crystal	space group	method	cell volume per atom [A^3/atom]
TiVRh<sub>6</sub>	P4/mmm	r2SCAN	13.7
Ta<sub>6</sub>C<sub>3</sub>N	R3	r2SCAN	12.7